Calculated properties

CaCoSb₂ [P4/nmm, tetragonal] was studied in LDA+SOC (remark: another spin order may be lower), where its magnetic moment per formula unit equals 0.57 μB.
Within r2SCAN meta-GGA, Ca₈Mn₃N₈ [C2/m, monoclinic] is found to have a total magnetic moment of 1.00 μB/formula unit.
Within HSE06 hybrid DFT, PbBi4Mg2Ti3O15 [R3c] is found to have a net magnetic moment of 0.00 μB/formula unit.
Gd2AlSiI2 [P3m1] was studied in r²SCAN+rVV10, where its net magnetisation per formula unit equals 0.00 μ_B.
Co₂MnGe [Pmn2₁, orthorhombic] was studied in r2SCAN meta-GGA, where its magnetic moment per formula unit equals 6.8 μB.
Within HSE06+D3, CaMgVI₆ [P312, trigonal] (remark: another spin order may be lower) is found to have a total spin moment of 3.00 μB/formula unit.
Within r2SCAN meta-GGA, Li₂TlSn [Fm3̄m, cubic] is found to have a total spin moment per formula unit of 0.00 μB.
Within r2SCAN meta-GGA, YMgAlGeO₆ [C2, monoclinic] is found to have a net magnetisation per formula unit of 0.00 μ_B.
Within PBE+D3(BJ)+U, Eu₃Zn₆As₄P₂ [C2/m, monoclinic] (remark: another spin order may be lower) is found to have a total spin moment of 21.00 μB per formula unit.
Within r2SCAN meta-GGA, Mn₂TlSbSe [I4mm, tetragonal] is found to have a total magnetic moment of 0.00 μB/formula unit.
Li7Cu(SO4)4·4H2O [P1] was studied in r2SCAN meta-GGA, where its magnetic moment equals 0.00 μB/formula unit.
Mn₂Ir₄ZnGa [R3̄m, rhombohedral] was studied in r2SCAN meta-GGA, where its net moment equals 0.00 μB/formula unit.
La₂CuTe₄ [P2₁, monoclinic] was studied in r²SCAN+rVV10, where its total spin moment equals 0.00 μB/formula unit.
Within r2SCAN meta-GGA, ScTiTaMoC4 [P63mc] is found to have a total magnetic moment of 0.00 μB per formula unit.
CsCl-type AgZn was studied in revTPSS, where its total magnetization equals 0.00 μB per formula unit.
Within DFT (PBEsol), Ag₂CoF₅ [C2/c, monoclinic] is found to have a magnetic moment of 0.00 μB/formula unit.